ZnWSiN$_{4}$ in Pc; r²SCAN; unit cell volume 182.7 Å³; number of formula units Z 2; volume per atom 13.05 Å³
NiFe in R$\bar{3}$m; PET-OMat-S (machine-learned potential); cell volume (hexagonal axes, 6 atoms) 67.31 Å³
HfTiN$_{2}$ in P4/mmm; WC; cell volume 42.23 Å³; number of formula units Z 1
HgTe in P6422; SevenNet-l3i5 (machine-learned potential); cell volume V (Z = 3) 198.9 Å³
SrCoO$_{2}$F in Imma; r2SCAN+U; unit cell volume (Z = 4) 238.8 Å³
Na3NbO4 in I-42m; r²SCAN; cell volume V 253.8 Å³; number of atoms in the cell 16
strontium lutetium oxide (SrLu$_{2}$O$_{4}$) in Cmcm; r²SCAN; cell volume V (Z = 4) 394.2 Å³
iron tribromide (FeBr$_{3}$) in R$\bar{3}$; GGA-PBE; cell volume (hexagonal axes) 779.8 Å³; number of atoms in the cell 24
Ru$_{2}$NiAl$_{3}$ in P4/mmm; GGA-PBEsol; cell volume 76.56 Å³; number of atoms in the cell 6
Mn2AlSb in P21; GGA-PBE; unit-cell volume 121.9 Å³; number of atoms in the cell 8; volume per atom 15.23 Å³
wurtzite cadmium(II) selenide; PBEsol+D3; cell volume 110.1 Å³; number of atoms in the cell 4; volume per atom 27.53 Å³
phenacite-type trigermanium tetranitride; GGA-PBEsol; unit cell volume (14 atoms) 173.3 Å³; volume per atom 12.38 Å³